Computed values

Formula  Symmetry  Functional  EFG Vzz (Bi) [×10²¹ V/m²]  Absolute value of the nuclear quadrupole coupling constant of bismuth [MHz]  max. NQR freq. (Bi) [MHz]  EFG Vzz (S) [×10²¹ V/m²]  S quadrupolar asymmetry parameter ηQ
Bi2Hg3S2Cl8  C2/m  r²SCAN+rVV10  -6.58  67.1  11.1  -8.55  0.23